Calculated properties

compound, symmetry, theory, remark, result
In2GaAlAs4, P3m1, GGA-PBE, -, cell volume 212.6 Å³; number of formula units Z 1
CdSc4Zr intermetallic, P4/mmm, r²SCAN, -, unit cell volume (6 atoms) 141.4 Å³
1T-titanium diselenide, -, r²SCAN, -, conventional cell volume 69.33 Å³; number of formula units Z 1
LaSbN2I2, Pmm2, PBE+D4, -, unit-cell volume (Z = 1) 165.1 Å³
scandium platinum sulfide (ScPt5S), P4/mmm, HSE03+SOC, -, unit cell volume 110.4 Å³; number of formula units Z 1
C10H4N4S4, P21/c, PET-MAD-S 1.6+D3(BJ) (machine-learned potential), -, cell volume (Z = 2) 578.0 Å³
GeSi5, Imm2, GFN1-xTB (tight binding), -, unit cell volume (12 atoms) 268.5 Å³; volume per atom 22.37 Å³
TiSn2S2Se4, P3m1, LDA, -, unit cell volume 199.8 Å³; number of formula units Z 1
strontium zinc phosphide (SrZn2P2), P-3m1, HSE06, -, unit-cell volume 103.6 Å³; number of atoms in the cell 5
EuZr4S8, R-3m, r²SCAN, -, unit-cell volume (hexagonal axes) 947.3 Å³; number of formula units Z 3
dysprosium copper germanide (DyCu2Ge2), I4/mmm, r²SCAN, -, volume of the conventional unit cell (10 atoms) 165.7 Å³
copper metaborate, C2/c, MS-B86bl, not the ground state, cell volume V (28 atoms) 233.8 Å³
titanium molybdenum germanide (TiMo3Ge8), Pm, r²SCAN, -, cell volume V 191.3 Å³; number of atoms in the cell 12
thallium barium iodide (TlBa5I4), I4/m, r2SCAN+rVV10, -, unit cell volume (20 atoms) 871.4 Å³; volume per atom 43.57 Å³
Pb3CGe2, P3m1, LDA, -, volume of the conventional unit cell (6 atoms) 160.9 Å³
Pd2InPb3 intermetallic, Fmm2, PET-OMAD-S (machine-learned potential), -, conventional cell volume 532.8 Å³; number of formula units Z 4; volume per atom 22.20 Å³
titanium aluminum antimonide (Ti4AlSb), C2/m, GGA-PBEsol, -, unit cell volume 202.9 Å³; number of formula units Z 2; volume per atom 16.91 Å³
alpha-cristobalite GeO2, P41212, MACE-MPA-0+D3(BJ) (machine-learned potential), -, cell volume V 178.9 Å³; number of formula units Z 4
FeInTeO6, P-421m, r²SCAN, -, cell volume 208.1 Å³; number of atoms in the cell 18
yttrium scandium indium oxide (YScIn2O6), R3, MACE-MPA-0 (machine-learned potential), -, volume of the conventional unit cell (hexagonal axes) 400.9 Å³; number of atoms in the cell 30
strontium silver phosphide (SrAgP), P-6m2, r²SCAN, -, unit-cell volume 70.83 Å³; number of atoms in the cell 3
chalcopyrite CdSnSb2, -, SG4, -, volume of the conventional unit cell (Z = 4) 546.3 Å³
Cr3Fe4 intermetallic, C2/m, GGA-PBEsol, -, unit-cell volume (14 atoms) 153.5 Å³
potassium lithium tantalum oxide (KLiTa2O6), R32, SevenNet-l3i5 (machine-learned potential), -, cell volume V (hexagonal axes) 372.3 Å³; number of formula units Z 3
TiSnBi, Fddd, r²SCAN, -, unit cell volume (48 atoms) 1111 Å³; volume per atom 23.14 Å³
Sc2IrRhPt2Zn2, P-4m2, r²SCAN, -, volume of the conventional unit cell 122.5 Å³; number of atoms in the cell 8
NaSn3 intermetallic, Pm-3m, LDA, -, cell volume V 99.71 Å³; number of atoms in the cell 4
MgAu2ZnAl, P3m1, PET-OMat-S (machine-learned potential), -, unit cell volume (Z = 1) 93.22 Å³; volume per atom 18.64 Å³
lanthanum yttrium oxide, P3m1, SevenNet-0 (machine-learned potential), -, unit cell volume 76.48 Å³; number of atoms in the cell 5
calcium platinum boride (Ca2PtB), R3m, r²SCAN, -, conventional cell volume (hexagonal axes) 282.2 Å³; number of atoms in the cell 12
molybdenum rhenium nitride (MoRe2N2), R-3m, vdW-DF-cx, -, "unit cell volume (hexagonal axes, Z = 3) 161.1 Å³"
SnSeS, Pmn21, r²SCAN, -, volume of the conventional unit cell 314.8 Å³; number of formula units Z 4; volume per atom 26.23 Å³